Simulation summary

Q: What does HSE give for cubic Ba₂AuP (Fm3̄m)?
A: The electronic dielectric constant is 14.2, the index of refraction is 3.76, the optical anisotropy Δn is 0.000, the reflectance R (hν < Eg) is 0.337 and the electronic dipole polarizability is 23.3 Å³ per formula unit.

Q: What does r²SCAN give for monoclinic ordered SrIn₀.₅Ga₁.₅ (Cm)?
A: The cell volume per atom is 25.1 A^3/atom.

Task: estimate the r²SCAN result for rhombohedral Ag₃Bi₃TiS₈ (R3̄m).
Answer: enthalpy of formation -0.53 eV atom⁻¹

Q: What does r²SCAN+rVV10 give for ZrTa2Se6 (C2/m)?
A: The unscreened Drude plasma frequency ħω_p is 3.64 eV, the lowest of the three principal unscreened plasma energies is 1.27 eV, the energy of the lowest plasmon mode is 20.18 eV, the plasmonic quality factor −ε1/ε2 at 633 nm is 0.06, the total solar absorptance of an opaque surface is 59 % and the luminous transmittance of a 10 nm thick film is 58 %.

Task: estimate the r²SCAN result for monoclinic Pd₆CuAg₂ (C2/m).
Answer: 46 component of the elastic stiffness tensor in Voigt notation 1.0 GPa

Task: estimate the r²SCAN result for hexagonal Ti₂PtCuGa₂ (P6̄m2).
Answer: Curie-Weiss temperature θCW 244 K

Task: estimate the r²SCAN result for Sc2AuAl2 (P4/mbm).
Answer: incompressibility 96 GPa

Q: What does r²SCAN+rVV10 give for KAgHg2Cl8 (P-1)?
A: The potassium electric field gradient (Vzz) is -2.64 ×10²¹ V/m², the potassium electric field gradient (EFG) asymmetry parameter is 0.16, the K quadrupolar coupling magnitude is 3.84 MHz and the K NQR frequency ν_NQR (highest line) is 1.93 MHz.